When Hg2Mg2Se3Te [Pm] is calculated with r²SCAN, the conventional cell volume (8 atoms) is 236.2 Å³ and the volume per atom is 29.53 Å³.
We ran GGA-PBEsol on Sr2CeIrO6 [P21/c] and found that its unit-cell volume (Z = 2) is 277.5 Å³.
When BeNiTa [Imma] is calculated with r²SCAN, the unit cell volume is 143.8 Å³ and the number of atoms in the cell is 12.
We ran GGA-PBE on cubic perovskite F3RbZn and found that its volume of the conventional unit cell (Z = 1) is 73.45 Å³.
We ran GGA-PBE on rock-salt ZrN [Fm-3m] and found that its unit cell volume is 97.87 Å³, its number of formula units Z is 4 and its volume per atom is 12.23 Å³.
We ran SevenNet-l3i5 (machine-learned potential) on Ba2CoHgO4 [P4/mmm] (remark: doubtful: it relaxed to a cell whose proportions differ from the given one's by over 8%) and found that its volume of the unit cell is 153.8 Å³, its number of atoms in the cell is 8 and its volume per atom is 19.22 Å³.
When Cd5Hg7S10Se2 [Pm] is calculated with r²SCAN, the unit cell volume is 634.5 Å³ and the number of formula units Z is 1.
We ran r²SCAN+rVV10 on GeSe [P6_3mc] and found that its volume of the conventional unit cell is 122.9 Å³ and its number of formula units Z is 2.